Calculated properties

LiPdPb (space group P63/mmc) was studied in DFT (r2SCAN), where its closest Pd–Pb contact distance equals 2.74 Å and its closest Li–Li contact distance equals 2.90 Å.
TaW3 (space group Fm-3m) (at 600 K) was studied in DFT (r2SCAN), where its frequency at 50% cumulative lattice thermal conductivity equals 125 cm⁻¹ and its frequency at 90% cumulative lattice thermal conductivity equals 172 cm⁻¹.